Calculated properties

Q: What does r²SCAN give for WAs2 (tungsten diarsenide) in C2/m?
A: The states at Fermi level with spin-orbit coupling is 0.33 per eV per atom.

Q: What does r²SCAN give for PtRh2V in P4/mmm?
A: The states at Fermi level with spin-orbit coupling is 0.83 per eV per atom and the cohesive energy with spin-orbit coupling is 5.54 eV/atom.

Q: What does r²SCAN give for Ir3RhSr2Ge4 in P-4m2?
A: The states at Fermi level with spin-orbit coupling is 0.44 per eV per atom.

Task: estimate the r²SCAN result for IrGaSr2O6 in C2/m.
Answer: states at Fermi level with spin-orbit coupling 0.18 per eV per atom

Task: estimate the r²SCAN result for Pd4Pt3Sn in C2/m.
Answer: states at Fermi level with spin-orbit coupling 0.87 per eV per atom

Task: estimate the r²SCAN result for Au6CuPt in P4/mmm.
Answer: states at Fermi level with spin-orbit coupling 0.32 per eV per atom

Task: estimate the r²SCAN result for TaMgSr2O6 in Fm-3m.
Answer: states at Fermi level with spin-orbit coupling 0.34 per eV per atom

Q: What does r²SCAN give for Bi3CoZr5 in P63/mcm?
A: The states at Fermi level with spin-orbit coupling is 0.65 per eV per atom.

Q: What does r²SCAN give for Sn2AuLa2 in C2/m?
A: The states at Fermi level with spin-orbit coupling is 0.40 per eV per atom.

Q: What does r²SCAN give for InPt6Mg5 in Immm?
A: The states at Fermi level with spin-orbit coupling is 0.20 per eV per atom.

Task: estimate the r²SCAN result for Au2Cu2Sb in P4/mbm.
Answer: states at Fermi level with spin-orbit coupling 0.33 per eV per atom

Task: estimate the r²SCAN result for SnGa2Sc2 in P4/mbm.
Answer: states at Fermi level with spin-orbit coupling 0.35 per eV per atom